monoclinic Cu<sub>4</sub>GeMg<sub>2</sub>S<sub>8</sub>Si (space group Pm) | HISS | unit cell volume: 306.0 Å³ | number of formula units Z: 1
triclinic C<sub>4</sub>H<sub>15</sub>B<sub>11</sub>Br<sub>6</sub>Ge (space group P-1) | rVV10 | unit cell volume: 966.8 Å³ | number of formula units Z: 2
hexagonal GePt<sub>2</sub> (space group P6<sub>3</sub>/mmc) | GGA-PBE | unit cell volume (Z = 2): 95.98 Å³ | volume per atom: 16.00 Å³
Rb2TlBr3 (space group Immm) | r²SCAN | unit cell volume: 480.0 Å³ | number of formula units Z: 2 | volume per atom: 40.00 Å³
monoclinic diantimony trisulfide (Sb<sub>2</sub>S<sub>3</sub>) (space group C2/m) | PBE+D3(BJ) | unit cell volume (20 atoms): 476.5 Å³
PtCd3Zn (space group P213) | r2SCAN+rVV10 | unit cell volume (Z = 4): 350.0 Å³
orthorhombic cadmium niobate (Cd<sub>2</sub>Nb<sub>2</sub>O<sub>7</sub>) (space group Ima2) | r²SCAN | unit cell volume (Z = 4): 563.2 Å³
monoclinic Ag<sub>2</sub>Cu<sub>9</sub>Ni<sub>3</sub>Zn (space group Cm) | r²SCAN | unit cell volume (30 atoms): 365.0 Å³